First-principles data

Formula  Space group  Case  Functional  Result
Al2Se3S2  Cm  -1% [010] uniaxial strain  DFT-HSE06  d_max from Se to its first coordination shell 2.842 Å; ⟨ε⊥⟩ 0.408 %
Pb3SeTe2  Immm  -  DFT-HSE06  d_max from Se to its first coordination shell 3.210 Å
FrCsAu6Se4  C2/m  under biaxial strain of +1.6% in the (010) plane  DFT-HSE06  d_max from Se to its first coordination shell 2.446 Å; strain perpendicular to the (010) plane -1.830 %